Simulation summary

| crystal | symmetry | functional | remark | result |
|---|---|---|---|---|
| Pd4Ta | I4/m, #87 | MACE-MPA-0 (machine-learned potential) | - | volume of the unit cell 155.8 Å³; number of atoms in the cell 10 |
| Cl4I2K2S | I4/m, #87 | r2SCAN-L | - | unit cell volume (18 atoms) 546.7 Å³ |
| LaPd2Si2 | I4/mmm, #139 | PBE | - | unit cell volume 184.8 Å³; number of atoms in the cell 10; volume per atom 18.48 Å³ |
| CaCu2Se4Sn | I-4, #82 | MACE-MPA-0 (machine-learned potential) | - | unit cell volume 424.8 Å³; number of atoms in the cell 16 |
| Al7As5Sb2 | I-4m2, #119 | PET-OMat-S (machine-learned potential) | - | unit cell volume (28 atoms) 709.8 Å³ |
| Au2P2Pb | Cmcm, #63 | r2SCAN | - | volume of the conventional unit cell 423.0 Å³; number of atoms in the cell 20 |
| AsBrPbSr | R3m, #160 | LDA | - | unit cell volume (hexagonal axes) 361.9 Å³; number of atoms in the cell 12; volume per atom 30.15 Å³ |
| α-Sn | Fd-3m | PET-OMAD-S (machine-learned potential) | - | unit-cell volume (8 atoms) 278.4 Å³ |
| InO4Ta | F-43m, #216 | LDA | - | unit-cell volume (Z = 4) 692.5 Å³; volume per atom 28.85 Å³ |
| Ni2Rh7 | P-31m, #162 | r2SCAN+rVV10 | - | volume of the conventional unit cell 117.6 Å³; number of atoms in the cell 9 |
| RbK2TeH | P4/mmm | MACE-MPA-0 (machine-learned potential) | - | volume of the unit cell 160.3 Å³; number of formula units Z 1; volume per atom 32.06 Å³ |
| HfTiTa2Ge2 | I4mm | r2SCAN | - | cell volume V 212.1 Å³; number of atoms in the cell 12 |
| TaMnCo2B6 | Amm2 | r2SCAN | - | cell volume V (20 atoms) 165.6 Å³ |
| BiIn2Mg | P4/mmm, #123 | r2SCAN+rVV10 | - | unit cell volume (4 atoms) 104.8 Å³; volume per atom 26.19 Å³ |
| RbLiCl2 | P4/nmm | PET-OMat-S (machine-learned potential) | - | volume of the conventional unit cell 216.6 Å³; number of formula units Z 2 |
| HgS | P42/mnm, #136 | PBEsol | - | cell volume (Z = 4) 214.2 Å³ |
| GaI3Li | P21/m, #11 | r2SCAN+rVV10 | - | cell volume (20 atoms) 672.0 Å³ |
| LiSe2Zr | P-3m1, #164 | MACE-MPA-0 (machine-learned potential) | - | conventional cell volume 81.35 Å³; number of atoms in the cell 4 |
| AgCaCuLa | F-43m, #216 | vdW-DF-C09 | - | cell volume V (16 atoms) 370.5 Å³ |
| NiAs-type TeZr | - | LDA | - | unit cell volume 90.10 Å³; number of atoms in the cell 4; volume per atom 22.53 Å³ |
| As2GePbPd4 | Pm, #6 | r2SCAN+rVV10 | - | conventional cell volume 142.2 Å³; number of formula units Z 1; volume per atom 17.77 Å³ |
| Al2GaP3 | Imm2, #44 | PBEsol | - | unit cell volume 244.3 Å³; number of atoms in the cell 12 |
| Mn5Ni3PdPt | Amm2, #38 | PBEsol | - | volume of the unit cell (Z = 2) 259.1 Å³ |
| PtTe2 | P-3m1, #164 | HSE06 | - | unit cell volume (Z = 1) 75.61 Å³; volume per atom 25.20 Å³ |
| LaZn5 | P6/mmm | PET-OMAD-S (machine-learned potential) | - | unit cell volume 104.1 Å³; number of atoms in the cell 6 |
| Cu4Hf2STe5 | Cm, #8 | r2SCAN | - | unit-cell volume 578.0 Å³; number of formula units Z 2; volume per atom 24.08 Å³ |
| ZrO2 | P42/nmc | TM | - | cell volume 67.99 Å³; number of formula units Z 2; volume per atom 11.33 Å³ |
| ReS3TeV | P3m1, #156 | HSE06+D3(BJ) | - | unit-cell volume (6 atoms) 100.8 Å³ |
| AuBi2GeSe5 | P2/m, #10 | r2SCAN+rVV10 | - | unit cell volume (18 atoms) 483.8 Å³ |
| In2AsBi | I-42d | HSE06 | - | unit cell volume 528.8 Å³; number of atoms in the cell 16; volume per atom 33.05 Å³ |
| Ce | P63/mmc, #194 | PBEsol | doubtful | unit-cell volume 46.82 Å³; number of atoms in the cell 2; volume per atom 23.41 Å³ |
| GaHfIrMg | F-43m, #216 | PET-OMAD-S (machine-learned potential) | - | conventional cell volume (Z = 4) 257.9 Å³ |